cubic CrPt7 (Fm-3m, no. 225) by OFR2 -> volume of the conventional unit cell 476.9 Å³, number of formula units Z 4
monoclinic C10H4Br2N4S4 (P21/c, no. 14) by DFT (LDA) -> volume of the unit cell 663.6 Å³, number of atoms in the cell 48